crystal & space group & case & theory & calculated band gap [eV] \\
\hline
Cs3TlV2O6F2 & Cm & without spin polarization & r2SCAN+rVV10 & 3.7 \\